{"compound": "CoCdB2", "space_group": "Amm2", "method": "PBE", "cell volume V [Å³]": 88.76, "number of formula units Z": 2}
{"compound": "TcRuBiO6", "space_group": "R3, No. 146", "method": "r²SCAN", "unit cell volume (hexagonal axes) [Å³]": 340.7, "number of formula units Z": 3}
{"compound": "CdRb6O4", "space_group": "P63mc, No. 186", "method": "r²SCAN+rVV10", "unit cell volume [Å³]": 481.8, "number of atoms in the cell": 22}
{"compound": "Pb2CaS3", "space_group": "P-3m1, No. 164", "method": "WC", "volume of the conventional unit cell (Z = 1) [Å³]": 150.5}